Computed values

PET-OMAD-S (machine-learned potential) gives NaLiBe2As2 (No. 164) a lowest optical phonon at the zone centre (negative if imaginary) of 80.34 cm⁻¹, a mean lattice thermal conductivity at 300 K of 5.378 W/(m K), a lattice thermal conductivity across the c axis at 300 K of 7.407 W/(m K), a lattice thermal conductivity along the c axis at 300 K of 1.321 W/(m K) and a mean lattice thermal conductivity at 300 K with a single isotope of each element of 5.384 W/(m K).
DFT (PBEsol) gives Sc3VP4 (No. 156) a lowest optical phonon at the zone centre (negative if imaginary) of 124.4 cm⁻¹.
HSE06 hybrid DFT gives AgSiP (No. 160) a lowest optical phonon at the zone centre (negative if imaginary) of 83.68 cm⁻¹.
optPBE-vdW predicts that MgAuIn (No. 216) has a lowest optical phonon at the zone centre (negative if imaginary) of 119.6 cm⁻¹.
r2SCAN meta-GGA gives YOF (No. 14) a lowest optical phonon at the zone centre (negative if imaginary) of 61.89 cm⁻¹, a mean electronic relative permittivity of 3.068 and a long-wavelength refractive index (mean over directions) of 1.752. In the lab, YOF (orthorhombic) shows a refractive index of 1.76 (at 589 nm).
HSE06 hybrid DFT predicts that Cu2NbAs2 (No. 164) has a lowest optical phonon at the zone centre (negative if imaginary) of 102.2 cm⁻¹.
r2SCAN meta-GGA gives SiC (No. 44) (at 15 GPa) a lowest optical phonon at the zone centre (negative if imaginary) of 252.0 cm⁻¹, a mean lattice thermal conductivity at 300 K of 300.6 W/(m K) and a mean lattice thermal conductivity at 300 K with a single isotope of each element of 332.3 W/(m K). Experimentally, SiC (6H, P63mc) has a thermal conductivity of 4.9 W/(cm K) (293 K, doping 1e17 cm-3).
HSE06 hybrid DFT predicts that KLuIn2Br6 (R3) has a lowest optical phonon at the zone centre (negative if imaginary) of 34.55 cm⁻¹.
PET-OMat-S (machine-learned potential) gives NbP2 (No. 12) (under biaxial strain of +1% in the (001) plane) a lowest optical phonon at the zone centre (negative if imaginary) of 154.0 cm⁻¹.
r2SCAN meta-GGA gives KAgZnSeS (No. 2) a lowest optical phonon at the zone centre (negative if imaginary) of 25.44 cm⁻¹, a mean electronic relative permittivity of 4.787 and a long-wavelength refractive index (mean over directions) of 2.188.
r2SCAN meta-GGA gives CrPt5 (No. 123) a lowest optical phonon at the zone centre (negative if imaginary) of 51.54 cm⁻¹.
r2SCAN meta-GGA predicts that Cs2Sb2OTe3 (No. 1) has a lowest optical phonon at the zone centre (negative if imaginary) of 24.37 cm⁻¹ and a long-wavelength refractive index (mean over directions) of 2.461.
MACE-MPA-0 (machine-learned potential) gives Sn4Te5 (I4/m) a lowest optical phonon at the zone centre (negative if imaginary) of -30.46 cm⁻¹.
MACE-MPA-0 (machine-learned potential) predicts that CaPtGe2 (R-3m) has a lowest optical phonon at the zone centre (negative if imaginary) of 82.85 cm⁻¹.
vdW-DF-C09 predicts that CSe (No. 198) has a lowest optical phonon at the zone centre (negative if imaginary) of 52.71 cm⁻¹.
PET-MAD-S 1.6 (machine-learned potential) gives SrCuGaN (No. 129) a lowest optical phonon at the zone centre (negative if imaginary) of 77.66 cm⁻¹.